DFT results

According to r²SCAN, Y2RuSi (space group Amm2) has a stiffness matrix element C11 of 110 GPa, a stiffness matrix element C12 of 72.7 GPa, a stiffness matrix element C13 of 80.9 GPa, a stiffness matrix element C22 of 139 GPa, a stiffness matrix element C23 of 61.0 GPa and a stiffness matrix element C33 of 119 GPa.

At the r2SCAN+rVV10 level, Sr3O(OH)4 (space group P-3m1) shows a mean atomic volume of 13.5 Å³ per atom.

At the r²SCAN level, SrCaSi (space group Pnma) shows a clamped-ion dielectric permittivity ε(∞) of 12.2, an ionic dielectric constant ε_ion of 12.4, an index of refraction (n) of 3.49, a birefringence of 0.046, a normal-incidence reflectivity from ε_∞ of 0.307 and an electronic polarizability volume of 17.1 Å³ per formula unit.

At the HSE06+SOC level, a GaSb/AlAs0.25Sb0.75 heterostructure, strained to GaSb (001) shows a valence-band offset (GaSb minus AlAs0.25Sb0.75) of 0.542 eV, a computed band gap E_g of GaSb of 0.589 eV and a computed band gap E_g of AlAs0.25Sb0.75 of 1.38 eV.

According to HSEsol, MgZrRuRh (space group F-43m) has a computed band-gap energy of 0.00 eV.

At the r²SCAN level, Li6O(PO4)Br (space group F-43m) (remark: signs depend on the cell's orientation) shows a piezoelectric strain tensor component d14 of 14.1 pC/N.

According to r²SCAN, a vanadium atom occupying a calcium lattice site in powellite (CaMoO4) (1/8 substitution) has a total spin moment per cell of 3 Bohr magnetons.

At the PBEsol level, Pt3Co5Pd2 (space group P3m1) shows a mean atomic volume of 12.9 Å³ per atom.

At the r2SCAN+rVV10 level, C24H24FeN6O2Se2 (space group P-1) shows a CBM effective mass of 4.30 m_e.

According to SevenNet-0 (machine-learned potential), YAuSi (space group P-6m2) has a bulk modulus of 98 GPa.

At the r2SCAN+U level, CuFeP2O7 (space group P1) shows a zz component of the Cu electric-field-gradient tensor in its principal axis system of -12.5 ×10²¹ V/m², an asymmetry parameter of the electric field gradient at Cu of 0.55, an absolute value of the nuclear quadrupole coupling constant of copper of 66.7 MHz, a highest pure quadrupole resonance frequency of copper of 35.0 MHz, a zz component of the Fe electric-field-gradient tensor in its principal axis system of 10.5 ×10²¹ V/m² and an asymmetry parameter of the electric field gradient at Fe of 0.82.

According to r2SCAN+rVV10, Y6Rh2Te3S (space group C2/m) has a stiffness matrix element C44 of 40.2 GPa, a stiffness matrix element C55 of 42.7 GPa, a stiffness matrix element C66 of 36.3 GPa, a stiffness matrix element C15 of -10.8 GPa, a stiffness matrix element C25 of 12.5 GPa and a stiffness matrix element C35 of -0.4 GPa.

According to r²SCAN, La3MnInS7 (space group P63) has an average vibrational frequency of the lanthanum atoms of 102 1/cm, an average vibrational frequency of the manganese atoms of 137 1/cm, an average vibrational frequency of the indium atoms of 130 1/cm and an average vibrational frequency of the sulfur atoms of 220 1/cm.

According to r2SCAN with HSE06 band edges, Cl_O in Ag3NSeO3 (space group R3c) (Δμ from equilibrium with the host's decomposition products) (remark: further charges may be stable) has an energy of defect formation with the Fermi level at the gap centre of 1.84 eV.

According to r²SCAN, Ti2TaZnC (space group P4/mmm) has an absolute value of the nuclear quadrupole coupling constant of tantalum of 5074 MHz, a highest pure quadrupole resonance frequency of tantalum of 1087 MHz, a zz component of the Zn electric-field-gradient tensor in its principal axis system of 0.87 ×10²¹ V/m², an asymmetry parameter of the electric field gradient at Zn of 0.00, an absolute value of the nuclear quadrupole coupling constant of zinc of 2.57 MHz and a highest pure quadrupole resonance frequency of zinc of 0.772 MHz.

At the r2SCAN+rVV10 level, CaSn2 (space group C2/m) shows a computed band-gap energy of 0.00 eV.

According to r²SCAN, Sr2FeNbO6 (space group P4/mmm) has a Néel transition temperature of 221 K, a MFA critical temperature T_c of 508 K, a Curie–Weiss temperature of -495 K, a width of the magnon spectrum of 57 meV, a spin-wave velocity v_sw (maximum) of 33 km/s and a minimum magnon velocity v_min of 14 km/s.

According to r2SCAN+SOC, p-type carriers in KHgAs (space group P63/mmc) (remark: The undoped crystal's own electrons and holes change the coefficient by 10 μV/K or more up to 10²⁰ per cm³ at 300 K, up to 10²⁰ at 600 K and up to 10²⁰ at 900 K, and the second set's often at heavier doping and lower temperature too. Those values, of which some even have their sign reversed, hang on the gap, and on giving electrons and holes the same relaxation time. r2SCAN usually makes a gap too narrow) has an absolute Seebeck coefficient S(T = 600 K) at doping level N = 1e+18 cm⁻³ of -77 uV/K, an absolute Seebeck coefficient S(T = 600 K) at doping level N = 1e+19 cm⁻³ of -57 uV/K, an absolute Seebeck coefficient S(T = 600 K) at doping level N = 1e+20 cm⁻³ of 109 uV/K and an absolute Seebeck coefficient S(T = 600 K) at doping level N = 1e+21 cm⁻³ of 53 uV/K.

At the HSE06 level, the (001) surface of CaMgGe (space group P4/nmm) (14.6 Å film) shows an E_surf of 0.54 J/m^2.

At the r2SCAN+rVV10 level, a V3B2(100)/Pd2Si(10-10) stack shows a work per unit area to separate the interface into two free surfaces of 4.36 J/m^2, a smallest cross-interface atomic separation of 2.06 Å and a work function of V3B2 minus that of Pd2Si of -1.09 eV.

According to r²SCAN, KO3 (space group P21) has a formation energy of -0.58 eV/atom. Experimentally, KO3 (I4/mcm) has a formation enthalpy of -260 kJ/mol (298 K).

According to r2SCAN+D3(BJ), SrSiAsP (space group I212121) has a computed band-gap energy of 1.33 eV.

According to r2SCAN with HSE06 band edges, Zr_i in cubic BaZrO3 (remark: further charges may be stable) has a (+4/+3) level relative to the valence band maximum of 3.82 eV and a (+4/+3) level's depth below the conduction band minimum of 0.87 eV.

At the r²SCAN level, Zr2Co3 (space group Cmce) shows a maximum integrated spin magnetization within an atomic sphere of 1.77 Bohr magnetons and an energy of the lowest competing magnetic order relative to the lowest altermagnetic order of -61 meV per magnetic atom.

At the r2SCAN+SOC level, double perovskite Ba2ZnUO6 shows a spin splitting ΔE_VB of 0.00 meV, a valence-band linear Rashba/Dresselhaus spin-splitting coefficient of 0.00 eV Å, a spin splitting of the conduction band of 0.00 meV and a CB spin-splitting coefficient α of 0.00 eV Å.

At the r²SCAN level, Ca2YSbO6 (space group R-3) shows a stiffness matrix element C11 of 274 GPa, a stiffness matrix element C12 of 111 GPa, a stiffness matrix element C13 of 77.8 GPa, a stiffness matrix element C33 of 215 GPa, a stiffness matrix element C44 of 73.6 GPa and a stiffness matrix element C14 of -13.3 GPa.

At the r2SCAN+rVV10 level, Rb2LaInBr6 (space group P21/c) shows an average Bader volume per Rb atom of 29.4 Å3, an average Bader volume per La atom of 21.6 Å3, an average Bader volume per In atom of 31.1 Å3 and an average Bader volume per Br atom of 44.2 Å3.

At the r²SCAN level, CaTaF7 (space group P21/m) shows a hole Fröhlich coupling constant of 11.4 and an average LO phonon energy of 50 meV.

According to r2SCAN+rVV10, CuAu-ordered In0.5Ga0.5Sb (space group P-4m2) has a shear modulus of elasticity of 27.2 GPa, a Young modulus of 69.1 GPa, a Poisson's ratio of 0.27, a mass per unit volume of 5.64 g cm⁻³, a K of 50.0 GPa and a universal anisotropy index A^U of 0.47.

At the r²SCAN level, CuZn3 (space group Pmmn) shows an Im ε_inter at ħω = 0.5 eV of 13, an Im ε_inter at ħω = 0.75 eV of 4.5, an Im ε_inter at ħω = 1 eV of 2.5, an Im ε_inter at ħω = 1.25 eV of 1.9, an Im ε_inter at ħω = 1.5 eV of 3.1 and an Im ε_inter at ħω = 2 eV of 16.

According to r²SCAN, Cu2WO5 (space group C2/m) has an average Bader volume per Cu atom of 9.9 Å3, an average Bader volume per W atom of 11.5 Å3 and an average Bader volume per O atom of 14.9 Å3.

At the r2SCAN+rVV10 level, a MoB(001)/NdTe(100) stack shows a work per unit area to separate the interface into two free surfaces of 1.97 J/m^2, a smallest cross-interface atomic separation of 2.79 Å and a work function of MoB minus that of NdTe of 1.57 eV.